crystal  symmetry  functional  remark  transverse optical phonon frequency at the Γ point [cm⁻¹]  experimental value
tetragonal strontium molybdate  -  RPBE  the highest polar mode's  775  -
alpha-cesium chloride  Pm-3m, No. 221  LAK  -  104  zone-centre TO phonon 99.3 cm⁻¹